DFT results

ScInN2 [Pm] / r2SCAN meta-GGA / unit cell volume (80 atoms) 1072 Å³
RbKSrCr2O8 [R3m] / r²SCAN+rVV10 / unit cell volume (hexagonal axes, 39 atoms) 587.6 Å³ / volume per atom 15.07 Å³
Ni4Sn3Bi [Cm] / WC / unit cell volume (Z = 2) 276.2 Å³
Sr2TaNbF14 [Pm] / SevenNet-0+D3(BJ) (machine-learned potential) / unit cell volume 242.3 Å³ / number of formula units Z 1